DFT results

orthorhombic RbNa2AuO2 (space group Pnnm); r2SCAN; isochoric heat capacity (50 K): 46.8 J/(mol K); isochoric heat capacity (100 K): 85.2 J/(mol K); isochoric heat capacity (200 K): 120.0 J/(mol K); isochoric heat capacity (298 K): 133.2 J/(mol K); isochoric heat capacity (600 K): 145.2 J/(mol K); isochoric heat capacity (1000 K): 147.6 J/(mol K)
tetragonal CaAg2V4O12 (space group P4/nbm); r2SCAN; isochoric heat capacity (50 K): 80 J/(mol K); isochoric heat capacity (100 K): 180 J/(mol K); isochoric heat capacity (200 K): 296 J/(mol K); isochoric heat capacity (298 K): 357 J/(mol K); isochoric heat capacity (600 K): 431 J/(mol K); isochoric heat capacity (1000 K): 458 J/(mol K)
monoclinic KNa3WO5 (space group C2/m); r2SCAN; isochoric heat capacity (50 K): 41 J/(mol K); isochoric heat capacity (100 K): 100 J/(mol K); isochoric heat capacity (200 K): 168 J/(mol K); isochoric heat capacity (298 K): 201 J/(mol K); isochoric heat capacity (600 K): 234 J/(mol K); isochoric heat capacity (1000 K): 244 J/(mol K)
trigonal K2SnAs2S6 (space group P-3); r²SCAN+rVV10; isochoric heat capacity (50 K): 87 J/(mol K); isochoric heat capacity (100 K): 163 J/(mol K); isochoric heat capacity (200 K): 230 J/(mol K); isochoric heat capacity (298 K): 252 J/(mol K); isochoric heat capacity (600 K): 268 J/(mol K); isochoric heat capacity (1000 K): 272 J/(mol K)